Calculated properties

Task: estimate the MACE-MPA-0 (machine-learned potential) result for barium metatantalate (BaTa2O6) (#123).
Answer: cell volume 131.3 Å³ and number of formula units Z 1

Q: What does PET-OMat-S (machine-learned potential) give for the copper tin germanide Cu5SnGe (#123)?
A: The cell volume is 103.7 Å³, the number of atoms in the cell is 7 and the volume per atom is 14.82 Å³.

Task: estimate the r2SCAN+rVV10 result for the calcium lanthanum selenide CaLaSe2 (#123).
Answer: cell volume 108.5 Å³ and number of formula units Z 1

Task: estimate the r2SCAN result for the indium tin selenide In2SnSe5 (#1).
Answer: cell volume (Z = 1) 269.2 Å³

Task: estimate the EAM (force field) result for L10 CoPt (P4/mmm).
Answer: cell volume 25.76 Å³ and number of atoms in the cell 2

Task: estimate the PET-MAD-S 1.6 (machine-learned potential) result for stishovite (silica).
Answer: cell volume (6 atoms) 46.75 Å³ and volume per atom 7.792 Å³

Q: What does r2SCAN+rVV10 give for Y4Se5S (#12)?
A: The cell volume is 555.2 Å³ and the number of formula units Z is 2.

Q: What does r2SCAN give for ZrN (P63/mmc)?
A: The cell volume (8 atoms) is 96.64 Å³.